ordered CdS0.5Te0.25Se0.25 in I-4m2 by HSE06 (remark: doubtful: the cell and its end members may not have kept one structure) => energy of mixing from Cd2SSe and Cd2STe in the I41/amd structure 14.56 meV/atom